Calculated properties

| Compound | Symmetry | Case | Functional | Remark | Result | experiment |
|---|---|---|---|---|---|---|
| MoRu4Co3 | Cmm2, no. 35 | pressurized to 1.5 GPa | PBEsol+DMFT | - | electronic heat capacity coefficient γ 33.864 mJ/(mol K²) | - |
| Sc2Zr4Ti | R3m, no. 160 | - | DFT (r2SCAN) | - | energy above hull 75 meV/atom; cohesive energy 5.01 eV/atom; states at Fermi level 1.03 per eV per atom; unenhanced Sommerfeld coefficient 16.94 mJ/(mol K²); density 5.20 g/cm³ | - |
| Pb2CdO2Cl2 | C2/m, no. 12 | - | r²SCAN+rVV10 | - | isochoric heat capacity (50 K) 65.8 J/(mol K); isochoric heat capacity (100 K) 108.5 J/(mol K); isochoric heat capacity (200 K) 144.9 J/(mol K); isochoric heat capacity (298 K) 158.9 J/(mol K); isochoric heat capacity (600 K) 170.1 J/(mol K); isochoric heat capacity (1000 K) 172.9 J/(mol K) | - |
| orthorhombic FeS2 | - | pressurized to 8 GPa | PET-OMAD-S (machine-learned potential) | - | lowest optical phonon at the zone centre (negative if imaginary) 203.0 cm⁻¹; mean linear thermal expansion coefficient at 300 K 6.363 10⁻⁶/K; mean Grüneisen parameter at 300 K 1.351; heat capacity at constant pressure at 300 K 60.00 J/(mol K); entropy at 298.15 K 49.08 J/(mol K) | FeS2 (Pa-3) at ambient pressure: Grüneisen parameter = 1.47 (298 K, from measured expansion, compressibility, heat capacity); FeS2 (marcasite, Pnnm) at ambient pressure: heat capacity = 62 J/(mol K), standard entropy = 53.9 J/(mol K) (298 K); FeS2 (pyrite, Pa-3) at ambient pressure: linear thermal expansion coefficient = 9.08 10⁻⁶/K (313 K) |
| CoRuS4 | P2_1/c, no. 14 | - | DFT (r2SCAN) | - | energy above hull 30 meV/atom; cohesive energy 4.36 eV/atom; states at Fermi level 0.07 per eV per atom; unenhanced Sommerfeld coefficient 1.02 mJ/(mol K²); density 5.34 g/cm³ | - |
| a-H48N22Si30 (ρ = 2.353 g/cm³) | - | - | r²SCAN+rVV10 | a learned potential made the glass; the glass is under strong stress | vibrational entropy at 300 K 1.022 k_B per atom; zero-point energy 169 meV/atom | - |
| MnB4(010) surface | Pnnm, no. 58 | 10.7 Å slab | PBEsol+DMFT | - | electronic heat capacity coefficient γ 9.210 mJ/(mol K²) | - |
| AgHf2TeO8 | Cmmm, no. 65 | - | DFT (r2SCAN) | - | isochoric heat capacity (50 K) 38 J/(mol K); isochoric heat capacity (100 K) 98 J/(mol K); isochoric heat capacity (200 K) 182 J/(mol K); isochoric heat capacity (298 K) 228 J/(mol K); isochoric heat capacity (600 K) 277 J/(mol K); isochoric heat capacity (1000 K) 290 J/(mol K) | - |
| GaInAsSb | Pmm2 | - | DFT-PBEsol | - | lowest optical phonon at the zone centre (negative if imaginary) 46.66 cm⁻¹; mean linear thermal expansion coefficient at 300 K 5.850 10⁻⁶/K; mean Grüneisen parameter at 300 K 0.666; heat capacity at constant pressure at 300 K 95.64 J/(mol K); entropy at 298.15 K 157.32 J/(mol K) | - |
| La5PtAu2 | Pbam, no. 55 | - | DFT (r2SCAN) | - | energy above hull 43 meV/atom; cohesive energy 4.79 eV/atom; states at Fermi level 1.17 per eV per atom; unenhanced Sommerfeld coefficient 22.00 mJ/(mol K²); density 8.94 g/cm³; formation energy with spin-orbit coupling -0.782 eV/atom | - |
| RuRh3Be16Al4 | P3m1, no. 156 | - | r²SCAN, quasi-harmonic to first order, at constant pressure, with the electrons' part, if any | - | heat capacity at constant pressure at 300 K by r2SCAN 422 J/(mol K) | - |
| Sc4CoPt2 | R-3m, no. 166 | - | DFT (r2SCAN) | - | energy above hull 27 meV/atom; cohesive energy 5.51 eV/atom; states at Fermi level 0.43 per eV per atom; unenhanced Sommerfeld coefficient 7.07 mJ/(mol K²); density 7.87 g/cm³; formation energy with spin-orbit coupling -0.911 eV/atom | - |